First-principles data

interface between La₃In and 3C-SiC(110)
functional: r²SCAN
interface energy: 1.21 J/m²

interface between LaZn₄ and 4H-SiC(0001)
functional: r²SCAN
interface energy: 1.73 J/m²